Computed values

crystal	symmetry	system	theory	remark	result
orthorhombic ordered Mg0.75Hg0.25S	Pmn2_1, no. 31	CB electrons	r2SCAN + SOC	-	600 K Seebeck coefficient when doped to 1e+18 carriers per cubic centimeter -432 uV/K; 600 K Seebeck coefficient when doped to 1e+19 carriers per cubic centimeter -240 uV/K; 600 K Seebeck coefficient when doped to 1e+20 carriers per cubic centimeter -87 uV/K
CsNbN2	Fd-3m	(110) surface, ending in half a plane of N over CsNbN	r2SCAN	-	surface energy σ 1.27 J m⁻²
monoclinic NaCa2Al2(PO4)2(OH)F4·2H2O	P2_1/m, no. 11	-	r2SCAN	-	Pugh's ratio B/G 1.73; longitudinal wave speed c_L 7.01 km/s; speed of sound (transverse waves) 4.00 km/s; v_m 4.45 km/s; θ_D 618 K; minimum lattice contribution to the thermal conductivity 1.8 W/mK
PbSnO3/PbZrO3, (001) orientation, at the in-plane lattice constant of NdScO3	-	-	a dielectric-dependent hybrid + SOC	this method failed a lab check: barrier for electrons	conduction-band offset (second layer minus the first layer) 0.550 eV
Sc6S2Se2Te5	C2/m	at 1 GPa	HSE06+D3	-	cell parameter a 20.43 Å; length of lattice vector b 3.939 Å; cell length c 10.17 Å; mass per unit volume 4.734 g/cm^3; average nearest-neighbor distance ⟨d_NN⟩ 2.673 Å; smallest first-neighbour distance of scandium 2.447 Å
orthorhombic NbNiRhIr	Pmmm, no. 47	-	r2SCAN	-	11 component of the elastic stiffness tensor in Voigt notation 419 GPa; 12 component of the elastic stiffness tensor in Voigt notation 198 GPa; 13 component of the elastic stiffness tensor in Voigt notation 222 GPa; 22 component of the elastic stiffness tensor in Voigt notation 404 GPa; 23 component of the elastic stiffness tensor in Voigt notation 185 GPa; 33 component of the elastic stiffness tensor in Voigt notation 420 GPa
cubic TaN(100)/cubic SrSe(100) stack	-	-	r2SCAN+rVV10 with HSE06 band edges	this method failed a lab check: a barrier's change between two metals on one substrate	electron Schottky barrier 0.435 eV; hole Schottky barrier 2.50 eV
trigonal Ga2Al4O9	P-3c1, no. 165	CB electrons	r2SCAN + SOC	-	(S²σ/τ)_max at T = 300 K 2.5 ×10¹⁰ W/(m K² s); (S²σ/τ)_max at T = 900 K 13 ×10¹⁰ W/(m K² s)